Calculated properties

Crystal & Space group & System & Method & Remark & Result & experiment \\
\hline
Ba3Pd3Zn3CdSi2 & Cm & - & PBEsol & without LO-TO splitting & top zone-centre optical mode 299 cm⁻¹ & - \\
3R-YCuO2 & - & +3% biaxial strain in the (0001) plane & PET-OMAD-S+D3(BJ) (machine-learned potential) & - & E(ε) − E(0) 15.99 meV atom⁻¹; mean in-plane stress (negative in compression) 5.485 GPa & - \\
BiO2 & C2/c & - & r2SCAN & - & theoretical minimum vertical gap between the valence and conduction bands 1.75 eV & optical gap 2.0 eV (monoclinic, powder, UV-Vis diffuse reflectance) \\
MgHgO2 & C2/c & - & SevenNet-l3i5 (machine-learned potential) & - & lowest zone-center optical phonon frequency (negative if imaginary) 44.38 cm⁻¹ & - \\
ZnMnF6 & R-3 & - & r2SCAN & - & lowest zone-center optical phonon frequency (negative if imaginary) 132.4 cm⁻¹ & - \\
MgTa2Co2 & P4/mbm & - & r2SCAN & - & zz component of the Mg electric-field-gradient tensor in its principal axis system 1.24 ×10²¹ V/m²; quadrupole asymmetry parameter for magnesium 0.00; Mg NQCC (absolute value) 5.95 MHz; maximum magnesium nuclear quadrupole resonance (NQR) frequency 1.79 MHz; zz component of the Ta electric-field-gradient tensor in its principal axis system 21.6 ×10²¹ V/m²; quadrupole asymmetry parameter for tantalum 0.18 & - \\
CsClO3 & R3m & - & r2SCAN & - & ΔHf -0.83 eV atom⁻¹ & formation enthalpy -411.7 kJ/mol (298.15 K) \\
Ba3GeS5 & I4/mcm & - & r2SCAN+rVV10 & - & single-axis rms displacement u_rms (Ba, 0 K) 0.041 Å; single-axis rms displacement u_rms (Ge, 0 K) 0.040 Å; single-axis rms displacement u_rms (S, 0 K) 0.060 Å & - \\
RuPdGaAl & Pmmm & - & r2SCAN & - & reflectance at a wavelength of 450 nm 44 %; reflectance at a wavelength of 550 nm 44 %; reflectance at a wavelength of 633 nm 55 %; reflectance at a wavelength of 650 nm 55 % & - \\
FeCoSi2 & R3 & - & r2SCAN & - & ρ 6.63 g/cm3; formation energy ΔEcp relative to the most competing phases -8 meV atom⁻¹; atomization energy per atom 5.07 eV atom⁻¹; density of states at the Fermi level 0.07 per eV per atom & - \\
GaNpO4(OH)2 & P-1 & 237Np Mössbauer parameters & r2SCAN & - & isomer shift (IS) at the Np site relative to NpAl2 -78 mm/s; eQV_zz(Np) -113.12 mm/s; zz component of the Np electric-field-gradient tensor in its principal axis system -57.8 ×10²¹ V/m²; quadrupole asymmetry parameter for neptunium 0.41 & - \\
AlTa2Te4 & P2_1/c & - & HSE06 & - & theoretical band-gap energy (incl. SOC) 0.00 eV & - \\
Cs2PtH6 & Fm-3m & (111) facet, Cs termination above 3 H & r2SCAN & - & outward relaxation of surface Cs atoms relative to the slab center -0.06 Å & - \\
C16H19OP & Pc & - & r2SCAN+rVV10 & - & volume 9.1 A^3/atom & - \\
La2Pd4ZnSb3 & P-4m2 & - & r2SCAN & - & zz component of the La electric-field-gradient tensor in its principal axis system -2.75 ×10²¹ V/m²; quadrupole asymmetry parameter for lanthanum 0.90; La NQCC (absolute value) 13.7 MHz; maximum lanthanum nuclear quadrupole resonance (NQR) frequency 2.68 MHz & - \\
CaMgPH & R-3m & +2% biaxial strain in the (11-20) plane & r2SCAN & - & lowest zone-center optical phonon frequency (negative if imaginary) 114.5 cm⁻¹ & - \\
Y4BiSb2As & P2/m & - & r2SCAN+rVV10 & - & Y 4d partial density of states at the Fermi level per eV per Y atom 0.13; Bi 6s partial density of states at the Fermi level per eV per Bi atom 0.00; Bi 6p partial density of states at the Fermi level per eV per Bi atom 0.085; Sb 5s partial density of states at the Fermi level per eV per Sb atom 0.00; Sb 5p partial density of states at the Fermi level per eV per Sb atom 0.086; As 4s partial density of states at the Fermi level per eV per As atom 0.00 & - \\
Na3YPu2Te6 & C2/m & - & r2SCAN+rVV10 & - & electron effective mass along b 20 mₑ; me* at 17° from a 28 mₑ & - \\
Pt3Ag & C2/m & neutral Ag-on-Pt antisite (next to 3 Ag and 9 Pt), 36-atom cell, Ag-rich & r2SCAN & - & E_f 0.21 eV & - \\
film of Cu2O(111) (Pn-3m) on KCuO2(110) (Cmcm) & - & - & r2SCAN+rVV10 & - & work of separation 0.904 J m⁻²; shortest film–substrate distance 1.83 Å; dipole potential step across the interface 1.98 eV & - \\
FrCa(CO3)F & P-62m & - & r2SCAN & - & energy spacing of the two uppermost valence bands 0.67 eV & - \\
C26H24N2O6 & P-1 & - & r2SCAN+rVV10 & - & minimum H–O interatomic distance 1.00 Å; minimum C–H interatomic distance 1.08 Å; minimum O–N interatomic distance 1.31 Å; minimum C–N interatomic distance 1.34 Å; minimum C–O interatomic distance 1.35 Å; minimum C–C interatomic distance 1.37 Å & - \\
YThCrCoSi4 & Pmmn & - & r2SCAN & - & shear elastic modulus 76 GPa; Young's modulus 188 GPa & - \\
CaMg2N2 & P-3m1 & gap: G0W0 & the Bethe-Salpeter equation (on r2SCAN's bands) & - & BSE-calculated electron–hole binding energy of the lowest-lying spin-singlet exciton 0.124 eV; E(first bright exciton) − E(S1) 0.000 meV; energy of the first non-dark singlet exciton relative to the lowest singlet 0.000 meV & - \\